Simulation summary

formula; symmetry; functional; formation energy [eV/atom]
Janus PtSSe; No. 156; PBE+D3(BJ); -0.41